crystal, space group, functional, result, measured
MnF₄ (manganese(IV) fluoride), "Cmce, orthorhombic", r²SCAN+rVV10, mass per unit volume 3.91 g/cm3; cohesive energy 3.96 eV atom⁻¹, -
LaRhB, "P2₁3, cubic", DFT-r2SCAN, mass per unit volume 7.85 g/cm3; cohesive energy 5.74 eV atom⁻¹; DOS at EF 0.85 per eV per atom, -
pentlandite nonacobalt octasulfide, -, DFT-r2SCAN, mass per unit volume 5.70 g/cm3; decomposition energy (negative if stable) 51 meV/atom; cohesive energy 4.32 eV atom⁻¹; DOS at EF 0.30 per eV per atom, "density = 5.22 g/cm³ (cobalt pentlandite, natural mineral, some Fe and Ni replacing Co), cohesive energy = 4.23 eV per atom"
Sr₂MnRuO₆, "I4/m, tetragonal", DFT-r2SCAN, mass per unit volume 5.99 g/cm3; decomposition energy (negative if stable) 11 meV/atom; cohesive energy 5.35 eV atom⁻¹; DOS at EF 0.08 per eV per atom, -
half-Heusler MgPtSb, -, r²SCAN+rVV10, mass per unit volume 9.19 g/cm3; decomposition energy (negative if stable) -92 meV/atom; cohesive energy 4.34 eV atom⁻¹; DOS at EF 0.40 per eV per atom, -
KRuSe₂, "C2/c, monoclinic", DFT-r2SCAN, mass per unit volume 4.53 g/cm3; decomposition energy (negative if stable) 102 meV/atom; cohesive energy 3.73 eV atom⁻¹; DOS at EF 0.22 per eV per atom, -
Ba₂CaP₂, "Ibam, orthorhombic", DFT-r2SCAN, mass per unit volume 3.72 g/cm3; decomposition energy (negative if stable) 23 meV/atom; cohesive energy 3.86 eV atom⁻¹, -
BaPd₂Cu₃, "P6/mmm, hexagonal", DFT-r2SCAN, mass per unit volume 8.47 g/cm3; decomposition energy (negative if stable) 88 meV/atom; cohesive energy 3.89 eV atom⁻¹; DOS at EF 0.29 per eV per atom, -
SrCdAl, "Imma, orthorhombic", DFT-PBE, mass per unit volume 4.84 g/cm3; decomposition energy (negative if stable) 53 meV/atom; cohesive energy 2.18 eV atom⁻¹; DOS at EF 0.50 per eV per atom, -
NaInSe₂, "R3̄m, rhombohedral", r²SCAN+rVV10, mass per unit volume 5.19 g/cm3; decomposition energy (negative if stable) -63 meV/atom; cohesive energy 3.31 eV atom⁻¹, -
Tl₂SnSb, "P4/nmm, tetragonal", DFT-r2SCAN, mass per unit volume 8.97 g/cm3; decomposition energy (negative if stable) 126 meV/atom; DOS at EF 0.61 per eV per atom, -
CuGaGe₂As₄, "Pmn2₁, orthorhombic", DFT-r2SCAN, mass per unit volume 5.43 g/cm3; decomposition energy (negative if stable) 16 meV/atom; cohesive energy 3.39 eV atom⁻¹; DOS at EF 0.02 per eV per atom, -
Ca2Sc2CAs2, I4/mmm, r²SCAN+rVV10, mass per unit volume 3.79 g/cm3; cohesive energy 5.07 eV atom⁻¹; DOS at EF 0.02 per eV per atom, -
LiReMn2H6, Fm-3m, r²SCAN+rVV10, mass per unit volume 6.52 g/cm3; cohesive energy 3.15 eV atom⁻¹, -
PbCrO₃, "Pm3̄m, cubic", DFT-r2SCAN, mass per unit volume 8.95 g/cm3; decomposition energy (negative if stable) 131 meV/atom; cohesive energy 4.70 eV atom⁻¹; DOS at EF 0.59 per eV per atom, -
BaPtSi, "P2₁3, cubic", DFT-r2SCAN, mass per unit volume 8.04 g/cm3; decomposition energy (negative if stable) -170 meV/atom; cohesive energy 5.21 eV atom⁻¹; DOS at EF 0.21 per eV per atom, -
PdBrCl, "I4̄, tetragonal", r²SCAN+rVV10, mass per unit volume 5.18 g/cm3; decomposition energy (negative if stable) -1 meV/atom; cohesive energy 2.97 eV atom⁻¹, -
CsCd2Br5, P31m, DFT-r2SCAN, mass per unit volume 4.23 g/cm3; decomposition energy (negative if stable) 57 meV/atom; cohesive energy 2.46 eV atom⁻¹, -
Rb2CuAuC4, P-3m1, DFT-r2SCAN, mass per unit volume 3.15 g/cm3; decomposition energy (negative if stable) 345 meV/atom; cohesive energy 4.68 eV atom⁻¹, -
yavapaiite (ferric potassium sulfate), -, r²SCAN+U, mass per unit volume 2.88 g/cm3, "density = 2.891 g/cm³ (yavapaiite, calculated from the cell, X-ray cell)"
BeGaReO6, P21, r²SCAN+rVV10, mass per unit volume 5.18 g/cm3; decomposition energy (negative if stable) 45 meV/atom; cohesive energy 5.61 eV atom⁻¹, -
Ba₄SnTeS₄, "P4/nmm, tetragonal", DFT-r2SCAN, mass per unit volume 4.63 g/cm3; decomposition energy (negative if stable) 23 meV/atom; cohesive energy 4.52 eV atom⁻¹, -
PuZr₂Si₂Sb₂, "I4/mmm, tetragonal", DFT-PBE, mass per unit volume 7.88 g/cm3; decomposition energy (negative if stable) 120 meV/atom; cohesive energy 4.96 eV atom⁻¹; DOS at EF 0.81 per eV per atom, -
Mn3(AsO4)2, C2/m, r²SCAN+U, mass per unit volume 4.83 g/cm3, -